Calculated properties

CrHgO4 [I4_1/amd] / r²SCAN+U / magnetic moment: 0.00 μB/formula unit
K2Pd(CN)4 [I41/amd] / PBE0 / total magnetic moment: 0.00 μB/formula unit
Sb2TeSe2 [R-3m] / optB86b-vdW / total magnetic moment per formula unit: 0.00 μB
YbP [Fm-3m] / DFT (r2SCAN) (remark: in its own antiferromagnetic order) / net magnetic moment: 0.00 μB/formula unit
ZrNa6O5 [I4mm] / DFT (r2SCAN) / net magnetic moment per formula unit: 0.00 μB
PuLi3O4 [I4/mmm] / TM (remark: other calculations of this phase find no net moment) / magnetic moment: 3.00 μB/formula unit
Al15NbTa2Zr2 [I4mm] / DFT (r2SCAN) / net magnetic moment: 0.00 μB per formula unit
YOF [Pbca] / DFT (r2SCAN) / total magnetic moment: 0.00 μB per formula unit